crystal & space group & method & unit cell volume [Å³] & number of formula units Z \\
\hline
Ca$_{4}$Pt & P4/nbm & DFT (r2SCAN) & 336.3 & 2 \\